Computed values

We ran r²SCAN on tetragonal La2MnAgC [P4/mmm, #123] and found that its electrons per atom (filled shells, Ag 4d) is 9.7, its band centre from the Fermi level (filled shells, Ag 4d) is -5.01 eV, its electrons per atom (filled shells, C 2p) is 3.4 and its band centre from the Fermi level (filled shells, C 2p) is -2.42 eV.
When CsK2CdH5 [I4/mcm] is calculated with r²SCAN, the electrons per atom (filled shells, Cs 5p) is 6.0, the band centre from the valence band top (filled shells, Cs 5p) is -8.02 eV, the electrons per atom (filled shells, K 3p) is 6.0, the band centre from the valence band top (filled shells, K 3p) is -13.68 eV, the electrons per atom (filled shells, Cd 4d) is 10 and the band centre from the valence band top (filled shells, Cd 4d) is -7.66 eV.
When monoclinic Tl3Er2SbS6 [C2/m, #12] is calculated with r2SCAN+rVV10, the electrons per atom (filled shells, Tl 6s) is 1.9, the band centre from the valence band top (filled shells, Tl 6s) is -4.62 eV, the electrons per atom (filled shells, Tl 6p) is 0.9, the electrons per atom (filled shells, Er 5d) is 1.8, the electrons per atom (filled shells, Sb 5s) is 1.9 and the band centre from the valence band top (filled shells, Sb 5s) is -7.93 eV.
When Sc2GaAl2 [P4/mbm] is calculated with r²SCAN, the electrons per atom (filled shells, Al 3p) is 2.4 and the band centre from the Fermi level (filled shells, Al 3p) is -2.93 eV.
When monoclinic Tl2CeCu2Se4 [C2/m, #12] is calculated with r2SCAN+rVV10, the electrons per atom (filled shells, Cu 3d) is 9.7, the band centre from the valence band top (filled shells, Cu 3d) is -2.17 eV, the electrons per atom (filled shells, Se 4p) is 4.6 and the band centre from the valence band top (filled shells, Se 4p) is -2.88 eV.
When rhombohedral La4PtAgAu2 [R-3m, #166] is calculated with r²SCAN, the electrons per atom (filled shells, Ag 4d) is 9.8, the band centre from the Fermi level (filled shells, Ag 4d) is -4.95 eV, the electrons per atom (filled shells, Au 5d) is 9.5 and the band centre from the Fermi level (filled shells, Au 5d) is -4.90 eV.
When PdAuSe4 [P2/m] is calculated with r²SCAN, the electrons per atom (filled shells, Pd 4d) is 8.8, the band centre from the Fermi level (filled shells, Pd 4d) is -3.83 eV, the electrons per atom (filled shells, Au 5d) is 9.3, the band centre from the Fermi level (filled shells, Au 5d) is -4.97 eV, the electrons per atom (filled shells, Se 4p) is 4.3 and the band centre from the Fermi level (filled shells, Se 4p) is -3.77 eV.
We ran r²SCAN on La8RuRhIr2 [P2/m] and found that its electrons per atom (filled shells, Rh 4d) is 8.3, its band centre from the Fermi level (filled shells, Rh 4d) is -2.79 eV, its electrons per atom (filled shells, Ir 5d) is 8.0 and its band centre from the Fermi level (filled shells, Ir 5d) is -2.97 eV.
When trigonal Ti10BSb6 [P-31m, #162] is calculated with r²SCAN, the electrons per atom (filled shells, Sb 5p) is 3.7 and the band centre from the Fermi level (filled shells, Sb 5p) is -4.07 eV.
When hexagonal Ti2SbN [P63/mmc, #194] is calculated with r²SCAN, the electrons per atom (filled shells, N 2p) is 4.2 and the band centre from the Fermi level (filled shells, N 2p) is -5.36 eV.
When tetragonal ScGaAl2 [P4/mmm, #123] is calculated with r²SCAN, the electrons per atom (filled shells, Al 3p) is 2.1 and the band centre from the Fermi level (filled shells, Al 3p) is -3.88 eV.
We ran r²SCAN on Cu2ZnGa [Pmmn] and found that its electrons per atom (filled shells, Ga 4p) is 3.2 and its band centre from the Fermi level (filled shells, Ga 4p) is -4.01 eV.
We ran r2SCAN+U on La4Co3MnO12 [P-1] and found that its electrons per atom (filled shells, La 5d) is 1.1, its band centre from the valence band top (filled shells, La 5d) is -3.52 eV, its electrons per atom (filled shells, La 4f) is 0.2, its band centre from the valence band top (filled shells, La 4f) is -2.57 eV, its electrons per atom (filled shells, Co 3d) is 7.0 and its band centre from the valence band top (filled shells, Co 3d) is -3.43 eV.
We ran r2SCAN+rVV10 on monoclinic BaAu2Sb2 [P21/m, #11] and found that its electrons per atom (filled shells, Ba 5p) is 6.0, its band centre from the Fermi level (filled shells, Ba 5p) is -13.89 eV, its electrons per atom (filled shells, Au 5d) is 9.7, its band centre from the Fermi level (filled shells, Au 5d) is -4.93 eV, its electrons per atom (filled shells, Sb 5s) is 1.8 and its band centre from the Fermi level (filled shells, Sb 5s) is -9.52 eV.
We ran r²SCAN on orthorhombic CsHgPdF5 [Imma, #74] and found that its electrons per atom (filled shells, F 2p) is 5.7 and its band centre from the valence band top (filled shells, F 2p) is -4.53 eV.
We ran r2SCAN+U on ThNp2F11 [Ibam] and found that its electrons per atom (filled shells, Th 6d) is 1.1, its band centre from the Fermi level (filled shells, Th 6d) is -6.68 eV, its electrons per atom (filled shells, Th 5f) is 0.5, its band centre from the Fermi level (filled shells, Th 5f) is -5.82 eV, its electrons per atom (filled shells, Np 6d) is 1.0 and its band centre from the Fermi level (filled shells, Np 6d) is -6.43 eV.